Computed values

* dehydroxylated pyrophyllite (Al2Si4O11): r2SCAN Fröhlich α for holes 7.3, Fröhlich coupling constant α_e 1.9
* ordered AgInTe1.5S0.5 [C2, #5]: r2SCAN Fröhlich α for holes 0.40, Fröhlich coupling constant α_e 0.20